Computed values

Compound	Space group	System	Method	Result
rhombohedral LiNbO3	R3c	point defect Sb_Nb	DD-RSH-CAM	PL FWHM (300 K, electron capture, initial charge +1) 0.81 eV
LiNbO2	R3m	point defect H_i	r2SCAN with HSE06 band edges	free-to-bound emission linewidth at 300 K (hole capture in charge state 0) 0.33 eV